In3Al4P4As3 (R3m) by PET-MAD-S 1.6 (machine-learned potential) -> unit cell volume (hexagonal axes) 996.4 Å³, number of formula units Z 3
tetragonal PbHfO4 (No. 113) by r2SCAN+rVV10 -> unit cell volume (12 atoms) 158.4 Å³, volume per atom 13.20 Å³
rhombohedral CaNiO2 (No. 166) by MACE-MPA-0 (machine-learned potential) -> unit cell volume (hexagonal axes, 12 atoms) 138.4 Å³
monoclinic Sr6ZnTc2O12 (No. 12) by DFT-r2SCAN -> unit cell volume 583.4 Å³, number of formula units Z 2
MnP-type NiGe by DFT-r2SCAN -> unit cell volume (Z = 4) 106.2 Å³
orthorhombic GaAl3N2P2 (No. 35) by DFT-r2SCAN -> unit cell volume 239.6 Å³, number of formula units Z 2
trigonal CGe3Si8 (No. 156) by GFN1-xTB (tight binding) -> unit cell volume (Z = 1) 247.3 Å³
tetragonal Mg3BN3 (No. 123) by DFT-r2SCAN -> unit cell volume 74.29 Å³, number of formula units Z 1, volume per atom 10.61 Å³
orthorhombic Ag6Au (No. 69) by DFT-r2SCAN -> unit cell volume 485.2 Å³, number of formula units Z 4
AlB2-type TiB2 (No. 191) by HSEsol+SOC -> unit cell volume (Z = 1) 24.80 Å³
cubic LaIn3 (No. 221) by DFT (LDA) -> unit cell volume 101.0 Å³, number of formula units Z 1, volume per atom 25.24 Å³
KZn4(BO3)3 (P2/c) by vdW-DF3-opt2 -> unit cell volume 429.4 Å³, number of formula units Z 2
tetragonal Y5Ir2Ge (No. 140) by DFT-r2SCAN -> unit cell volume (Z = 4) 773.4 Å³
monoclinic Ti6CoPd5 (No. 12) by DFT-r2SCAN -> unit cell volume (24 atoms) 365.0 Å³
tetragonal Sr2CaPd4As3 (No. 115) by DFT-r2SCAN -> unit cell volume 210.8 Å³, number of atoms in the cell 10
delta-Er2S3 (No. 11) by B3LYP -> unit cell volume 722.1 Å³, number of formula units Z 6